| compound | symmetry | method | result |
|---|---|---|---|
| CaCuSeF | P4/nmm | DFT-r2SCAN | volume of the conventional unit cell 130.6 Å³; number of atoms in the cell 8 |
| AlGa3N3Sb | P3m1, no. 156 | MACE-MPA-0 (machine-learned potential) | cell volume 123.2 Å³; number of atoms in the cell 8 |
| Zn8SeTe7 | Pmm2, no. 25 | optB88-vdW+U | volume of the unit cell (16 atoms) 451.6 Å³ |
| Ca-Pd-Tl compound CaPd2Tl | Fm-3m, no. 225 | DFT-r2SCAN | volume of the unit cell (Z = 4) 312.5 Å³ |
| barium strontium tungsten oxide (BaSrW2O8) | I-4m2, no. 119 | DFT-HSE06 | cell volume (24 atoms) 438.1 Å³; volume per atom 18.25 Å³ |
| rock-salt CsH | Fm-3m | PET-OMat-S (machine-learned potential) | unit-cell volume 267.6 Å³; number of atoms in the cell 8 |
| zirconium tantalum boride (Zr2TaB6) | P6/mmm, no. 191 | DFT-r2SCAN | unit cell volume (Z = 1) 88.61 Å³; volume per atom 9.845 Å³ |
| yttrium indium gallium nitride (YInGa2N4) | I-4, no. 82 | DFT-PBEsol | cell volume (16 atoms) 220.1 Å³ |
| Os4Sb4Te3S | P1, no. 1 | PET-MAD-S 1.6 (machine-learned potential) | cell volume V (12 atoms) 260.1 Å³; volume per atom 21.67 Å³ |
| La-Ag-Au compound La2AgAu2 | P4/mbm, no. 127 | DFT-r2SCAN | unit-cell volume (10 atoms) 261.0 Å³; volume per atom 26.10 Å³ |
| W-Co-Ni compound WCo2Ni | I4/mmm, no. 139 | DFT-PBEsol | conventional cell volume (Z = 2) 90.60 Å³ |
| Bi2Ni4ZrHf2Sb2 | I-42m, no. 121 | DFT-r2SCAN | cell volume V 452.5 Å³; number of formula units Z 2 |
| V2GeC | P63/mmc, no. 194 | PBE0 | unit cell volume (8 atoms) 91.52 Å³; volume per atom 11.44 Å³ |
| ZnMoO4 | C2/c | r2SCAN+D3(BJ) | unit cell volume 269.5 Å³; number of atoms in the cell 24 |
| Ba3Mo2O9 | R-3c | DFT-r2SCAN | cell volume V (hexagonal axes) 1240 Å³; number of formula units Z 6; volume per atom 14.76 Å³ |
| cesium tin lead iodide (Cs2SnPbI6) | P4/mmm, no. 123 | DFT-PBEsol | unit-cell volume 479.1 Å³; number of formula units Z 1 |
| V6CrOs5 | Immm | PET-OMat-S (machine-learned potential) | volume of the unit cell 325.3 Å³; number of atoms in the cell 24 |
| Cd2Be2SeTe3 | Fmm2, no. 42 | PET-OMAD-S (machine-learned potential) | cell volume (32 atoms) 837.5 Å³ |
| gallium zirconium oxide (GaZrO4) | C2/m, no. 12 | r2SCAN+rVV10 | unit-cell volume 591.4 Å³; number of formula units Z 8 |
| C15 ZrZn2 | Fd-3m | DFT (LDA) | unit-cell volume 374.4 Å³; number of atoms in the cell 24 |
| Nb5VMo2 | C2 | PET-OMAD-S (machine-learned potential) | unit cell volume (16 atoms) 262.4 Å³ |
| cesium rubidium copper arsenide (CsRbCuAs) | P21/m, no. 11 | r2SCAN+rVV10 | unit cell volume 255.0 Å³; number of formula units Z 2 |
| PtNiCo2W2Ti2 | Cmmm, no. 65 | MACE-MPA-0 (machine-learned potential) | unit-cell volume (Z = 2) 221.3 Å³ |
| PdXe2F2 | I4/mmm | DFT-r2SCAN | cell volume V 331.8 Å³; number of atoms in the cell 10 |